DFT results

r2SCAN meta-GGA gives Cu₃Ge (#139) a unit cell volume of 98.91 Å³, a number of atoms in the cell of 8 and a volume per atom of 12.36 Å³.
DFT (PBEsol) predicts that LuNbO₂ (#166) has a unit cell volume (hexagonal axes) of 137.8 Å³ and a number of atoms in the cell of 12.
r2SCAN meta-GGA gives C40 TaSi₂ (#181) a unit cell volume (9 atoms) of 129.7 Å³.
r2SCAN+rVV10 gives MgMnCl₄ (#10) a unit cell volume (Z = 1) of 133.9 Å³ and a volume per atom of 22.32 Å³.
r2SCAN meta-GGA predicts that ReAlSi (#129) has a unit cell volume of 81.07 Å³ and a number of formula units Z of 2.
r2SCAN+SOC gives NbTa₄PtAl₂ (#6) a unit cell volume of 134.4 Å³, a number of atoms in the cell of 8 and a volume per atom of 16.80 Å³.
DFT (PBEsol) gives Ca3Zn5S7Se (P3m1) a unit cell volume (Z = 1) of 371.5 Å³.
PET-MAD-S 1.6+D3(BJ) (machine-learned potential) predicts that FrAgSnCl₄F₂ (#5) has a unit cell volume (18 atoms) of 491.0 Å³.